Calculated properties

compound & space group & case & measured & functional & result \\
\hline
NiAs-type lanthanum monoiodide (LaI) & - & - & - & DFT (PBEsol) & entropy at 298.15 K 89.48 J/(mol K) \\
BeZn2S3 & P3m1 & - & - & DFT (PBEsol) & heat capacity at constant pressure at 300 K 128.46 J/(mol K); entropy at 298.15 K 149.10 J/(mol K); long-wavelength refractive index (mean over directions) 2.411; birefringence (extraordinary less ordinary index) 0.024 \\
K$_4$SeS & P4/mmm & - & - & DFT-LDA & mean linear thermal expansion coefficient at 300 K 23.22 10⁻⁶/K; mean Grüneisen parameter at 300 K 1.258; heat capacity at constant pressure at 300 K 148.92 J/(mol K); entropy at 298.15 K 243.06 J/(mol K) \\
B3 zinc monoxide (ZnO) & - & - & ZnO (P63mc): linear thermal expansion coefficient 3 10⁻⁶/K (ceramic, 298 K, 0.5% porosity); ZnO (hexagonal, P63mc): heat capacity 40.2 J/(mol K) (single crystal); ZnO (zincite, P63mc): Grüneisen parameter 0.814 (298 K), standard entropy 43.9 J/(mol K) (298 K) & PET-OMAD-S (machine-learned potential) & mean linear thermal expansion coefficient at 300 K 3.524 10⁻⁶/K; mean Grüneisen parameter at 300 K 0.533; heat capacity at constant pressure at 300 K 40.44 J/(mol K); entropy at 298.15 K 45.60 J/(mol K) \\
Al$_3$GaP$_4$ & P-43m & - & - & PET-OMAD-S (machine-learned potential) & mean linear thermal expansion coefficient at 300 K 3.293 10⁻⁶/K; mean Grüneisen parameter at 300 K 0.472; heat capacity at constant pressure at 300 K 168.40 J/(mol K); entropy at 298.15 K 183.12 J/(mol K) \\
CsInGeTe$_4$ & P2 & element: In & - & PET-OMAD, harmonic (on a structure that the potential relaxed and DFT didn't) & ratio of the lowest phonon gap's upper edge to its lower (1 if there is no gap) by a learned potential 1.27; zero-point energy by a learned potential 18.3 meV per atom; vibrational entropy at 298 K by a learned potential 350.7 J/(mol K); harmonic heat capacity at 298 K by a learned potential 170.1 J/(mol K); mean frequency of In's vibrations by a learned potential 110 cm⁻¹; root-mean-square displacement of In along one axis at 298 K by a learned potential 0.172 Å \\
AuCu3-type ScIn$_3$ & - & - & - & PET-OMAD-S (machine-learned potential) & lowest optical phonon at the zone centre (negative if imaginary) 89.85 cm⁻¹; mean linear thermal expansion coefficient at 300 K 15.30 10⁻⁶/K; mean Grüneisen parameter at 300 K 1.578; heat capacity at constant pressure at 300 K 99.08 J/(mol K); entropy at 298.15 K 167.32 J/(mol K) \\
hexagonal hafnium diboride (HfB2) & - & - & heat capacity 11.89 cal/(mol K) (293 K) & PBEsol, quasi-harmonic to first order, at constant pressure & heat capacity at constant pressure at 300 K by PBEsol 48.9 J/(mol K) \\
CaRh2 & Fd-3m & - & - & r2SCAN+rVV10, harmonic, at constant volume & harmonic heat capacity at 298 K by r2SCAN 71.1 J/(mol K) \\
CaCd2Sb2 & P-3m1 & - & - & DFT (PBEsol) & entropy at 298.15 K 226.10 J/(mol K) \\
KInGeTe$_4$ & I222 & element: In & - & PET-OMAD, harmonic (on a structure that the potential relaxed and DFT didn't) & ratio of the lowest phonon gap's upper edge to its lower (1 if there is no gap) by a learned potential 1.06; zero-point energy by a learned potential 19.4 meV per atom; vibrational entropy at 298 K by a learned potential 336.7 J/(mol K); harmonic heat capacity at 298 K by a learned potential 169.4 J/(mol K); mean frequency of In's vibrations by a learned potential 113 cm⁻¹; root-mean-square displacement of In along one axis at 298 K by a learned potential 0.173 Å \\
LiI (lithium iodide) & Fm-3m & - & linear thermal expansion coefficient 59 10⁻⁶/K, Grüneisen parameter 2.26 (rock salt, single crystal, 295 K, thermodynamic), heat capacity 50 J/(mol K) (298 K), standard entropy 85.7 J/(mol K) (298 K) & DFT (PBEsol) & mean linear thermal expansion coefficient at 300 K 46.88 10⁻⁶/K; mean Grüneisen parameter at 300 K 2.062; heat capacity at constant pressure at 300 K 51.98 J/(mol K); entropy at 298.15 K 83.22 J/(mol K) \\
LiAl(CN$_2$)$_2$ & Pbcn & - & - & r2SCAN+D4, harmonic & ratio of the lowest phonon gap's upper edge to its lower (1 if there is no gap) by r2SCAN 1.02; zero-point energy by r2SCAN 116.2 meV per atom; vibrational entropy at 298 K by r2SCAN 103.2 J/(mol K) \\
NbOsSb & F-43m & element: Sb & - & PBEsol, harmonic, at constant volume & harmonic heat capacity at 298 K by PBEsol 70.5 J/(mol K) \\
CsCl-type ruthenium monosilicide (RuSi) & - & - & - & PET-OMAD-S (machine-learned potential) & mean linear thermal expansion coefficient at 300 K 9.647 10⁻⁶/K; mean Grüneisen parameter at 300 K 2.412; heat capacity at constant pressure at 300 K 45.32 J/(mol K); entropy at 298.15 K 49.88 J/(mol K) \\
cubic perovskite BaNbO$_3$ & - & element: O & - & PBEsol, harmonic & ratio of the lowest phonon gap's upper edge to its lower (1 if there is no gap) by PBEsol 1.11; zero-point energy by PBEsol 57.6 meV per atom; vibrational entropy at 298 K by PBEsol 110.5 J/(mol K); harmonic heat capacity at 298 K by PBEsol 101.0 J/(mol K); mean frequency of O's vibrations by PBEsol 400 cm⁻¹; root-mean-square displacement of O along one axis at 298 K by PBEsol 0.075 Å \\
hcp metallic silver (Ag) & - & - & Ag (Fm-3m): linear thermal expansion coefficient 19 10⁻⁶/K (298 K), Grüneisen parameter 2.4 (300 K, nominal value); Ag (fcc, Fm-3m): linear thermal expansion coefficient 19.7 10⁻⁶/K (293 to 313 K), linear thermal expansion coefficient 19.1 10⁻⁶/K (273 to 373 K), heat capacity 25.3 J/(mol K) (298 K) & PET-OMAD-S (machine-learned potential) & lowest optical phonon at the zone centre (negative if imaginary) 75.69 cm⁻¹; mean linear thermal expansion coefficient at 300 K 12.43 10⁻⁶/K; thermal expansion coefficient across the c axis at 300 K 42.17 10⁻⁶/K; thermal expansion coefficient along the c axis at 300 K -47.06 10⁻⁶/K; mean Grüneisen parameter at 300 K 1.765; heat capacity at constant pressure at 300 K 24.76 J/(mol K) \\
antifluorite Na2S & Fm-3m & - & heat capacity 82.8 J/(mol K) (298 K), standard entropy 98 J/(mol K) (298 K) & PET-OMAD-S (machine-learned potential) & lowest optical phonon at the zone centre (negative if imaginary) 185.7 cm⁻¹; mean linear thermal expansion coefficient at 300 K 32.62 10⁻⁶/K; mean Grüneisen parameter at 300 K 1.632; heat capacity at constant pressure at 300 K 74.10 J/(mol K); entropy at 298.15 K 97.80 J/(mol K) \\
Ta$_3$Nb$_3$BeSn$_2$ & P-62m & element: Sn & - & PBEsol, harmonic, at constant volume & harmonic heat capacity at 298 K by PBEsol 203.4 J/(mol K) \\
ScHfNi2H6 & Amm2 & - & - & PBEsol, quasi-harmonic to first order, at constant pressure & heat capacity at constant pressure at 300 K by PBEsol 123 J/(mol K) \\
CuPt-ordered InAlP$_2$ & R3m & - & - & PET-OMAD-S (machine-learned potential) & lowest optical phonon at the zone centre (negative if imaginary) 69.11 cm⁻¹; mean linear thermal expansion coefficient at 300 K 3.739 10⁻⁶/K; mean Grüneisen parameter at 300 K 0.517; heat capacity at constant pressure at 300 K 87.24 J/(mol K); entropy at 298.15 K 107.64 J/(mol K) \\
Tl$_3$BiTe$_3$ & R3c & - & - & PBEsol, quasi-harmonic to first order, at constant pressure, with the electrons' part, if any & heat capacity at constant pressure at 300 K by PBEsol 179.9 J/(mol K) \\
TcAl$_4$ & Cm & - & - & PET-MAD corrected by r2SCAN, by thermodynamic integration & heat of fusion by a potential corrected by DFT 100.0 kJ/mol; change of volume on melting by a potential corrected by DFT 6.0 %; melting point 1701 K \\
HoIn$_3$ & Pm-3m & - & - & PBEsol, quasi-harmonic to first order, at constant pressure & heat capacity at constant pressure at 300 K by PBEsol 102.0 J/(mol K) \\